Computed values

We ran r2SCAN+U on Ni₈CrGe₇Te₈O₄₈ [C2, monoclinic] and found that its cell volume V is 1525 Å³ and its number of formula units Z is 2.
We ran DFT-HSE06 on LaMo₂C₂ [I4/mmm, tetragonal] and found that its cell volume V (10 atoms) is 149.6 Å³ and its volume per atom is 14.96 Å³.